[PET-OMat-S (machine-learned potential)] Sc2GeTe4 [I-4m2]: cell volume V (14 atoms) = 412.8 Å³
[r²SCAN] Hf2W2AlC3 [#194]: cell volume V (16 atoms) = 204.8 Å³, volume per atom = 12.80 Å³
[r²SCAN] CaGe2O5 [#2]: cell volume V = 182.7 Å³, number of atoms in the cell = 16
[r2SCAN+rVV10] YSb3S6 [#11]: cell volume V (Z = 2) = 488.0 Å³, volume per atom = 24.40 Å³
[r²SCAN] KInS2 [#122]: cell volume V = 462.1 Å³, number of formula units Z = 4
[PET-MAD-S 1.6+D3(BJ) (machine-learned potential)] In2AsSb [P-4m2]: cell volume V = 124.3 Å³, number of formula units Z = 1
[PBEsol] SbAlB2P4 [Pm]: cell volume V = 130.5 Å³, number of atoms in the cell = 8
[PET-OMAD-S (machine-learned potential)] SrHfB4C4 [#83]: cell volume V = 98.24 Å³, number of atoms in the cell = 10
[r²SCAN] Cs2TeAt6 [#225]: cell volume V = 1801 Å³, number of formula units Z = 4
[PBEsol] Mg2Zn2SSe3 [#156]: cell volume V (8 atoms) = 186.5 Å³
[r²SCAN] InTaO2 [#148]: cell volume V (hexagonal axes) = 1237 Å³, number of formula units Z = 18
[r2SCAN+U+rVV10] perovskite KVF3: cell volume V (Z = 1) = 69.80 Å³
[LDA] GaAlPSb [R3m]: cell volume V (hexagonal axes) = 286.6 Å³, number of formula units Z = 3, volume per atom = 23.89 Å³
[r2SCAN+rVV10] ZnSiN2 [#160]: cell volume V (hexagonal axes) = 124.6 Å³, number of formula units Z = 3, volume per atom = 10.39 Å³
[r²SCAN] Ta2Te2Se [Pm]: cell volume V (Z = 2) = 264.7 Å³, volume per atom = 26.47 Å³
[LDA] 1T'-TaTe2 [#12]: cell volume V = 450.9 Å³, number of atoms in the cell = 18